Computed values

Within r2SCAN+rVV10, AgBiNa2 (Cmcm, no. 63) is found to have a volume per atom of 26.8 Å³/atom. Within r2SCAN+rVV10, Cs2HfO3 (Cmcm) is found to have a frequency of the softest optical mode at the Brillouin-zone center of 28 cm⁻¹ and a highest zone-centre vibrational frequency including the LO shift of 868 cm⁻¹. Within DFT-r2SCAN, calcium heptafluorotantalate (Imma, no. 74) is found to have a calculated E_g of 5.44 eV. Within DFT-PBEsol, B2 HgLi (remark: without LO-TO splitting) is found to have a highest optical phonon frequency at Γ of 277 cm⁻¹. PtTmZn4 (P63/mmc, no. 194) was studied in DFT-r2SCAN, where its E_form equals -0.59 eV/atom. Within r2SCAN+rVV10, GeIrSc (P-62m, no. 189) is found to have a crystallographic density D_x of 10.55 g/cc, a cohesive energy E_c of 6.32 eV/atom and a D(E_F) of 0.28 per eV per atom. thallium hexachlorozirconate (P21/c, no. 14) was studied in r2SCAN, of the electrons alone, at long wavelengths, where its birefringence δ equals 0.009 and its optical refractive index equals 1.949. Experimentally, RbF (Fm-3m) has a density of 3.843 g/cm³ (rock salt, polycrystal) and a = 5.64 Å (cF8). Within DFT-PBEsol, B1 rubidium fluoride is found to have a crystallographic density D_x of 3.931 g/cc, a ⟨d_NN⟩ of 2.805 Å, a lattice constant a of 5.609 Å and a ⟨d_NN⟩ (F site, 6-fold coordination) of 2.805 Å.